crystal, symmetry, theory, magnetic moment [μB per formula unit]
Y3Ni3Ga8, #71, PBEsol, 0.00
shandite Co3Sn2S2, -, PBE+rVV10L+U, 3.00